DFT results

## Ca2Au3In (space group Imm2)
r²SCAN results
plasma frequency: 4.79 eV
RMS Fermi velocity: 6.43 ×10⁵ m/s
ρ_0λ product: 15.5 ×10⁻¹⁶ Ω m²
lowest free-carrier plasma energy: 4.24 eV
maximum plasma frequency: 5.54 eV
best-axis ρλ: 11.0 ×10⁻¹⁶ Ω m²

## La8As3NTe4 (space group R-3m)
r²SCAN+rVV10 results
plasma frequency: 2.59 eV
RMS Fermi velocity: 4.46 ×10⁵ m/s
ρ_0λ product: 34.5 ×10⁻¹⁶ Ω m²
lowest free-carrier plasma energy: 2.04 eV
maximum plasma frequency: 2.82 eV
best-axis ρλ: 29.4 ×10⁻¹⁶ Ω m²

## Ca2Cu4Sn3Ge (space group P-4m2)
r²SCAN results
plasma frequency: 5.71 eV
RMS Fermi velocity: 8.35 ×10⁵ m/s
ρ_0λ product: 13.0 ×10⁻¹⁶ Ω m²
lowest free-carrier plasma energy: 5.01 eV
maximum plasma frequency: 6.03 eV
best-axis ρλ: 11.5 ×10⁻¹⁶ Ω m²

## Cs2AgU3Se8 (space group Cm)
r²SCAN+rVV10 results
plasma frequency: 0.56 eV
RMS Fermi velocity: 1.94 ×10⁵ m/s
lowest free-carrier plasma energy: 0.01 eV
maximum plasma frequency: 0.97 eV

## Mg5Pt3 (space group C2/m)
r²SCAN results
plasma frequency: 4.48 eV
RMS Fermi velocity: 6.58 ×10⁵ m/s
ρ_0λ product: 17.3 ×10⁻¹⁶ Ω m²
lowest free-carrier plasma energy: 4.31 eV
maximum plasma frequency: 4.77 eV
best-axis ρλ: 15.5 ×10⁻¹⁶ Ω m²

## Hf2Te (space group C2/m)
r²SCAN results
plasma frequency: 2.13 eV
RMS Fermi velocity: 2.66 ×10⁵ m/s
ρ_0λ product: 32.3 ×10⁻¹⁶ Ω m²
lowest free-carrier plasma energy: 1.50 eV
maximum plasma frequency: 2.88 eV
best-axis ρλ: 19.5 ×10⁻¹⁶ Ω m²

## Ba2Au4In3Bi (space group P-4m2)
r²SCAN results
plasma frequency: 3.38 eV
RMS Fermi velocity: 4.32 ×10⁵ m/s
ρ_0λ product: 22.9 ×10⁻¹⁶ Ω m²
lowest free-carrier plasma energy: 2.25 eV
maximum plasma frequency: 3.82 eV
best-axis ρλ: 17.9 ×10⁻¹⁶ Ω m²

## BaMnSe3 (space group P21/m)
r²SCAN+rVV10 results
plasma frequency: 1.33 eV
RMS Fermi velocity: 2.42 ×10⁵ m/s
ρ_0λ product: 73.4 ×10⁻¹⁶ Ω m²
lowest free-carrier plasma energy: 1.21 eV
maximum plasma frequency: 1.45 eV
best-axis ρλ: 60.5 ×10⁻¹⁶ Ω m²

## NdB2C2 (space group P4/mbm)
r²SCAN results
plasma frequency: 5.20 eV
RMS Fermi velocity: 7.84 ×10⁵ m/s
ρ_0λ product: 15.3 ×10⁻¹⁶ Ω m²
lowest free-carrier plasma energy: 5.01 eV
maximum plasma frequency: 5.30 eV
best-axis ρλ: 15.1 ×10⁻¹⁶ Ω m²

## VRh4Pt4 (space group I4/mmm)
r²SCAN results
plasma frequency: 5.39 eV
RMS Fermi velocity: 4.69 ×10⁵ m/s
ρ_0λ product: 8.47 ×10⁻¹⁶ Ω m²
lowest free-carrier plasma energy: 5.27 eV
maximum plasma frequency: 5.61 eV
best-axis ρλ: 7.77 ×10⁻¹⁶ Ω m²

## ZrTiSn (space group P4/nmm)
r²SCAN results
plasma frequency: 3.23 eV
RMS Fermi velocity: 3.99 ×10⁵ m/s
ρ_0λ product: 19.7 ×10⁻¹⁶ Ω m²
lowest free-carrier plasma energy: 2.23 eV
maximum plasma frequency: 3.63 eV
best-axis ρλ: 16.0 ×10⁻¹⁶ Ω m²

## CrMnRhGe (space group F-43m)
r²SCAN results
plasma frequency: 3.29 eV
RMS Fermi velocity: 3.67 ×10⁵ m/s
ρ_0λ product: 18.6 ×10⁻¹⁶ Ω m²
spin polarization of the current: 24 %